PbPtSe3 in Cmcm | r2SCAN+rVV10 | bulk modulus B_0: 60 GPa
NaAg2GaF6 in P21/c | r2SCAN meta-GGA | bulk modulus B_0: 65 GPa
Sb2TeBr in R-3m | r2SCAN+rVV10 | bulk modulus B_0: 23 GPa
Y2Cu2Te in P-6m2 | r2SCAN meta-GGA | bulk modulus B_0: 75 GPa
Mg3Pt12Al in P4/mmm | r2SCAN meta-GGA | bulk modulus B_0: 215 GPa
Ti6Bi2N in P-3m1 | r2SCAN meta-GGA | bulk modulus B_0: 114 GPa
La2MnScS6 in P21/c | r2SCAN meta-GGA | bulk modulus B_0: 76 GPa
TaVSi2As2 in P4mm | r2SCAN meta-GGA | bulk modulus B_0: 162 GPa
Mg3Sc4Ru in P4/mmm | SevenNet-l3i5 (machine-learned potential) | bulk modulus B_0: 55 GPa
Lu2SiO5 (lutetium orthosilicate) in P2_1/c | r2SCAN+rVV10 | bulk modulus B_0: 126 GPa [experimental value: Lu2SiO5 (C2/c): bulk modulus 135 GPa]
FeCo7 in Im-3m | DFT (PBEsol) | bulk modulus B_0: 233 GPa
Zr4Ta2C5 in C2/m | r2SCAN meta-GGA | bulk modulus B_0: 222 GPa
rocksalt caesium fluoride in Fm-3m | revPBE | bulk modulus B_0: 16 GPa [experimental value: bulk modulus 25 GPa]
CaMgAgGaSe4 in I-4 | r2SCAN meta-GGA | bulk modulus B_0: 47 GPa
Ti2NiAs2 in P6_3/mmc | r2SCAN meta-GGA | bulk modulus B_0: 144 GPa
Ir2Mo3O12 in Pbcn | r2SCAN+U | bulk modulus B_0: 50 GPa
TlH3As4O12 in P1 | r2SCAN meta-GGA | bulk modulus B_0: 31 GPa
V2Rh5Pt in Amm2 | r2SCAN meta-GGA | bulk modulus B_0: 279 GPa
NiNbO4 in I4_1md | r2SCAN+U | bulk modulus B_0: 182 GPa
Cu2ZnTiS4 in I-4 | PET-MAD-S 1.6 (machine-learned potential) | bulk modulus B_0: 82 GPa
Ca2AgAl6 in C2/m | r2SCAN meta-GGA | bulk modulus B_0: 65 GPa
Na3Co(CO3)2Cl in Fd-3 | r2SCAN+U | bulk modulus B_0: 55 GPa
CuPt2GaO6 in C2/m | r2SCAN+U | bulk modulus B_0: 79 GPa
BaSiF6 (barium silicofluoride) in R-3m | r2SCAN meta-GGA | bulk modulus B_0: 62 GPa